{"compound": "BaNdCo2O5", "space_group": "P4/mmm", "method": "r2SCAN+U", "g(E_F) [per eV per atom]": 0.11}
{"compound": "Hf3Ag2", "space_group": "I4/mmm", "method": "DFT (r2SCAN)", "g(E_F) [per eV per atom]": 0.90}
{"compound": "RbNiMnS3", "space_group": "P2_1/m", "method": "DFT (r2SCAN)", "g(E_F) [per eV per atom]": 0.21}
{"compound": "NbNi9As2", "space_group": "P4/mmm", "method": "DFT (r2SCAN)", "g(E_F) [per eV per atom]": 0.47}